First-principles data

We ran the RPA on the rivals' mixture (on r²SCAN's orbitals) on Zr₅HfN₆ (space group C2/m, No. 12) and found that its RPA energy relative to competing phases is 28 meV per atom.

We ran the RPA on the rivals' mixture (on r²SCAN's orbitals) on Mg₂OCN₂ (space group R-3m, No. 166) and found that its RPA energy relative to competing phases is 33 meV per atom.